First-principles data

tetragonal Cs2TlCd2Cl7 (space group I4/mmm, tetragonal) by r2SCAN+rVV10 → energy of formation -1.7 eV/atom